Within r²SCAN, Pd2Pt4Sb (P1) is found to have an E above hull of 59 meV atom⁻¹, a cohesive energy of 4.94 eV per atom, a N(E$_F$) of 0.80 per eV per atom, a bare electronic specific heat coefficient γ of 13.23 mJ/(mol K²), a density of 16.66 g/cm^3 and a formation enthalpy with spin-orbit coupling of -0.137 eV per atom.

Within r²SCAN, MgRuAl (I4mm) is found to have an E above hull of 106 meV atom⁻¹, a cohesive energy of 4.24 eV per atom, a N(E$_F$) of 0.36 per eV per atom, a bare electronic specific heat coefficient γ of 2.55 mJ/(mol K²) and a density of 5.48 g/cm^3.

Within r²SCAN, Bi6ZrO12 (R-3) is found to have an E above hull of 91 meV atom⁻¹, a cohesive energy of 4.34 eV per atom, a N(E$_F$) of 0.37 per eV per atom, a bare electronic specific heat coefficient γ of 16.7 mJ/(mol K²), a density of 8.78 g/cm^3 and a formation enthalpy with spin-orbit coupling of -1.381 eV per atom.

Within r²SCAN, Ni$_9$ZnSb$_2$ (P4/mmm) is found to have an E above hull of 13 meV atom⁻¹, a cohesive energy of 4.15 eV per atom, a N(E$_F$) of 0.50 per eV per atom, a bare electronic specific heat coefficient γ of 14.0 mJ/(mol K²), a density of 9.62 g/cm^3 and a formation enthalpy with spin-orbit coupling of -0.112 eV per atom.

Ca$_2$Rh$_3$PdSn$_4$ (P-4m2) was studied in r²SCAN, where its E above hull equals 29 meV atom⁻¹, its cohesive energy equals 4.41 eV per atom, its N(E$_F$) equals 0.67 per eV per atom, its bare electronic specific heat coefficient γ equals 15.7 mJ/(mol K²), its density equals 7.46 g/cm^3 and its formation enthalpy with spin-orbit coupling equals -0.648 eV per atom.

Within r²SCAN, YFeAl$_4$ (P2$_1$/m) is found to have an E above hull of 98 meV atom⁻¹, a cohesive energy of 4.20 eV per atom, a N(E$_F$) of 0.33 per eV per atom, a bare electronic specific heat coefficient γ of 4.62 mJ/(mol K²) and a density of 4.02 g/cm^3.

Within r²SCAN, Au$_4$GaSn$_2$Sb (P2/m) is found to have an E above hull of 66 meV atom⁻¹, a cohesive energy of 3.27 eV per atom, a N(E$_F$) of 0.44 per eV per atom, a bare electronic specific heat coefficient γ of 8.32 mJ/(mol K²), a density of 11.43 g/cm^3 and a formation enthalpy with spin-orbit coupling of -0.067 eV per atom.

Ca$_2$Pt$_4$AlSi$_3$ (P-4m2) was studied in r²SCAN, where its E above hull equals 0.0 meV atom⁻¹, its cohesive energy equals 5.50 eV per atom, its N(E$_F$) equals 0.51 per eV per atom, its bare electronic specific heat coefficient γ equals 11.9 mJ/(mol K²), its density equals 9.18 g/cm^3 and its formation enthalpy with spin-orbit coupling equals -1.041 eV per atom.

La$_4$AuC (C2/c) was studied in r²SCAN, where its E above hull equals 87 meV atom⁻¹, its cohesive energy equals 4.80 eV per atom, its N(E$_F$) equals 1.03 per eV per atom, its bare electronic specific heat coefficient γ equals 14.58 mJ/(mol K²), its density equals 7.19 g/cm^3 and its formation enthalpy with spin-orbit coupling equals -0.352 eV per atom.

LaPt$_2$Al$_2$ (I4/mmm) was studied in r²SCAN, where its E above hull equals 0.0 meV atom⁻¹, its cohesive energy equals 5.70 eV per atom, its N(E$_F$) equals 0.62 per eV per atom, its bare electronic specific heat coefficient γ equals 7.35 mJ/(mol K²), its density equals 9.83 g/cm^3 and its formation enthalpy with spin-orbit coupling equals -1.192 eV per atom.

Within r²SCAN, Fe$_2$CuGa (I4/mmm) is found to have an E above hull of 50 meV atom⁻¹, a cohesive energy of 4.09 eV per atom, a N(E$_F$) of 0.35 per eV per atom, a bare electronic specific heat coefficient γ of 3.28 mJ/(mol K²) and a density of 8.34 g/cm^3.

Ir$_2$MnAl (P4/mmm) was studied in r²SCAN, where its E above hull equals 21 meV atom⁻¹, its cohesive energy equals 6.01 eV per atom, its N(E$_F$) equals 0.33 per eV per atom, its bare electronic specific heat coefficient γ equals 3.16 mJ/(mol K²), its density equals 14.19 g/cm^3 and its formation enthalpy with spin-orbit coupling equals -0.724 eV per atom.

FeCo$_6$Ni (Amm2) was studied in r²SCAN, where its E above hull equals 82 meV atom⁻¹, its cohesive energy equals 4.69 eV per atom, its N(E$_F$) equals 0.79 per eV per atom, its bare electronic specific heat coefficient γ equals 14.88 mJ/(mol K²) and its density equals 9.00 g/cm^3.

Ca$_2$LaSnN (P4/mmm) was studied in r²SCAN, where its E above hull equals 0.0 meV atom⁻¹, its cohesive energy equals 4.39 eV per atom, its N(E$_F$) equals 0.02 per eV per atom, its bare electronic specific heat coefficient γ equals 0.30 mJ/(mol K²), its density equals 4.77 g/cm^3 and its formation enthalpy with spin-orbit coupling equals -1.158 eV per atom.

HfTaIr$_6$ (P4/mmm) was studied in r²SCAN, where its E above hull equals 0.0 meV atom⁻¹, its cohesive energy equals 7.95 eV per atom, its N(E$_F$) equals 0.44 per eV per atom, its bare electronic specific heat coefficient γ equals 8.32 mJ/(mol K²), its density equals 20.86 g/cm^3 and its formation enthalpy with spin-orbit coupling equals -0.809 eV per atom.

As measured, NiPdGe (P4/nmm) has a density of 9.74 g/cm³ (PbFCl type, X-ray density, X-ray diffraction). Within r²SCAN, NiPdGe (P4/nmm) is found to have an E above hull of 0.0 meV atom⁻¹, a cohesive energy of 4.65 eV per atom, a N(E$_F$) of 0.15 per eV per atom, a bare electronic specific heat coefficient γ of 1.08 mJ/(mol K²) and a density of 9.75 g/cm^3.

Within r²SCAN, Sr$_2$Pd$_6$GeBi (C2/m) is found to have an E above hull of 74 meV atom⁻¹, a cohesive energy of 4.00 eV per atom, a N(E$_F$) of 0.42 per eV per atom, a bare electronic specific heat coefficient γ of 9.8 mJ/(mol K²), a density of 8.15 g/cm^3 and a formation enthalpy with spin-orbit coupling of -0.554 eV per atom.

CoNi2Sn4 (R-3m) was studied in r²SCAN, where its E above hull equals 58 meV atom⁻¹, its cohesive energy equals 3.93 eV per atom, its N(E$_F$) equals 0.42 per eV per atom, its bare electronic specific heat coefficient γ equals 6.93 mJ/(mol K²), its density equals 8.40 g/cm^3 and its formation enthalpy with spin-orbit coupling equals -0.059 eV per atom.

Ba$_4$Au$_2$O (P2$_1$/m) was studied in r²SCAN, where its E above hull equals 33 meV atom⁻¹, its cohesive energy equals 3.77 eV per atom, its N(E$_F$) equals 0.54 per eV per atom, its bare electronic specific heat coefficient γ equals 8.89 mJ/(mol K²), its density equals 6.04 g/cm^3 and its formation enthalpy with spin-orbit coupling equals -1.221 eV per atom.

Within r²SCAN, Sr5In4 (C2/m) is found to have an E above hull of 35 meV atom⁻¹, a cohesive energy of 2.55 eV per atom, a N(E$_F$) of 0.72 per eV per atom, a bare electronic specific heat coefficient γ of 15.21 mJ/(mol K²) and a density of 4.41 g/cm^3.

La$_3$RhGe$_2$ (Pnma) was studied in r²SCAN, where its E above hull equals 0.0 meV atom⁻¹, its cohesive energy equals 5.13 eV per atom, its N(E$_F$) equals 0.16 per eV per atom, its bare electronic specific heat coefficient γ equals 2.28 mJ/(mol K²) and its density equals 6.90 g/cm^3.

Ti$_6$NbZn$_5$ (Cmmm) was studied in r²SCAN, where its E above hull equals 34 meV atom⁻¹, its cohesive energy equals 3.68 eV per atom, its N(E$_F$) equals 0.71 per eV per atom, its bare electronic specific heat coefficient γ equals 19.9 mJ/(mol K²) and its density equals 6.23 g/cm^3.

ThRh2B2C (I4/mmm) was studied in r²SCAN, where its E above hull equals 0.0 meV atom⁻¹, its cohesive energy equals 6.88 eV per atom, its N(E$_F$) equals 0.17 per eV per atom, its bare electronic specific heat coefficient γ equals 2.40 mJ/(mol K²), its density equals 10.26 g/cm^3 and its formation enthalpy with spin-orbit coupling equals -0.741 eV per atom.

CsCuPaTe$_4$ (P2$_1$/m) was studied in r2SCAN+rVV10, where its E above hull equals 11 meV atom⁻¹, its cohesive energy equals 3.98 eV per atom, its N(E$_F$) equals 0.17 per eV per atom, its bare electronic specific heat coefficient γ equals 2.73 mJ/(mol K²), its density equals 6.75 g/cm^3 and its formation enthalpy with spin-orbit coupling equals -0.878 eV per atom.

La$_2$Ir$_2$Ga$_3$ (C2/m) was studied in r²SCAN, where its E above hull equals 50 meV atom⁻¹, its cohesive energy equals 5.17 eV per atom, its N(E$_F$) equals 0.55 per eV per atom, its bare electronic specific heat coefficient γ equals 9.03 mJ/(mol K²), its density equals 10 g/cm^3 and its formation enthalpy with spin-orbit coupling equals -0.785 eV per atom.

Within r²SCAN, AgPdSe$_2$ (R3m) is found to have an E above hull of 90 meV atom⁻¹, a cohesive energy of 3.19 eV per atom, a N(E$_F$) of 0.44 per eV per atom, a bare electronic specific heat coefficient γ of 4.12 mJ/(mol K²) and a density of 7.76 g/cm^3.

Zr$_2$PdZn$_{16}$ (R3m) was studied in r²SCAN, where its E above hull equals 8 meV atom⁻¹, its cohesive energy equals 2.30 eV per atom, its N(E$_F$) equals 0.29 per eV per atom, its bare electronic specific heat coefficient γ equals 12.9 mJ/(mol K²) and its density equals 7.94 g/cm^3.

Within r²SCAN, Zr$_6$P$_2$O (C2/m) is found to have an E above hull of 24 meV atom⁻¹, a cohesive energy of 6.30 eV per atom, a N(E$_F$) of 0.53 per eV per atom, a bare electronic specific heat coefficient γ of 11.16 mJ/(mol K²) and a density of 6.49 g/cm^3.

Within r²SCAN, NiRh2Zn8 (Immm) is found to have an E above hull of 79 meV atom⁻¹, a cohesive energy of 2.74 eV per atom, a N(E$_F$) of 0.31 per eV per atom, a bare electronic specific heat coefficient γ of 8.1 mJ/(mol K²) and a density of 8.72 g/cm^3.

ScTiSb (P4/nmm) was studied in r²SCAN, where its E above hull equals 0.0 meV atom⁻¹, its cohesive energy equals 4.57 eV per atom, its N(E$_F$) equals 0.73 per eV per atom, its bare electronic specific heat coefficient γ equals 5.19 mJ/(mol K²), its density equals 5.66 g/cm^3 and its formation enthalpy with spin-orbit coupling equals -0.813 eV per atom.

Within r²SCAN, CuSc$_6$S$_4$ (Cmcm) is found to have an E above hull of 0.0 meV atom⁻¹, a cohesive energy of 5.23 eV per atom, a N(E$_F$) of 0.52 per eV per atom, a bare electronic specific heat coefficient γ of 13.4 mJ/(mol K²) and a density of 3.75 g/cm^3.

Within r2SCAN+rVV10, Ba$_2$BiSbSe$_5$ (Cmc2$_1$) is found to have an E above hull of 49 meV atom⁻¹, a cohesive energy of 3.84 eV per atom, a N(E$_F$) of 0.016 per eV per atom, a bare electronic specific heat coefficient γ of 0.36 mJ/(mol K²), a density of 5.95 g/cm^3 and a formation enthalpy with spin-orbit coupling of -1.223 eV per atom.